At the r²SCAN level, Mg2HgZnTe3Se (Pm, #6) shows a density of 5.196 g/cm³, a mean distance to the nearest neighbour of 2.647 Å, a lattice constant a of 6.254 Å, a lattice constant b of 4.453 Å, a lattice constant c of 8.909 Å and a β of the conventional cell of 90.17 °.
According to r²SCAN+rVV10, amorphous Ti61Hf39 oxide (remark: a learned potential made the glass) has a density of 6.25 g/cm³.
At the r²SCAN+U+rVV10 level, V2WO6 (P42/mnm) shows a density of 6.65 g/cm³ and an energy above competing phases of -40 meV/atom. Experimentally, it has a density of 6.64 g/cm³ (trirutile, powder, X-ray density).
At the r²SCAN+rVV10 level, Hf0.79Al0.15La0.06O1.895 glass (remark: a learned potential made the glass) shows a density of 8.52 g/cm³.
At the r²SCAN level, Co67P14Si10Zr9 glass (remark: a learned potential made the glass) shows a density of 7.677 g/cm³ and a formation energy of -0.276 eV/atom.
According to r²SCAN, Sr2CuNiCoFeN4 (P1, #1) has a density of 5.32 g/cm³ and a cohesive energy of 4.28 eV/atom.
According to r²SCAN+U, Fe2TiO5 (C2/c, #15) has a density of 4.74 g/cm³ and an energy above competing phases of 32 meV/atom. Experiment gives it a density of 4.81 g/cm³ (monoclinic, V3O5 type, single crystal, directly measured density, not X-ray).
At the r²SCAN+rVV10 level, amorphous Hf51Al33Ta16 oxide (remark: a learned potential made the glass) shows a density of 7.572 g/cm³, a Young's modulus of 139.128 GPa, a mean coordination of the cations of 5.751, a mean bond length of 2.012 Å and a formation energy of -3.444 eV/atom.
According to r²SCAN+U, Mn2Fe8O5(PO4)5 (C2/c, #15) has a density of 4.10 g/cm³ and an energy above competing phases of 19 meV/atom.
According to r²SCAN, PtIrO4 (Cmmm) has a density of 11.6 g/cm³.
At the r²SCAN level, La2Pt4AuAl3 (P-4m2, #115) shows a density of 11.2 g/cm³.
At the r²SCAN level, BaY2Si2O7F2 (P-1, #2) shows a density of 4.63 g/cm³, an energy above competing phases of -6 meV/atom and a cohesive energy of 6.59 eV/atom.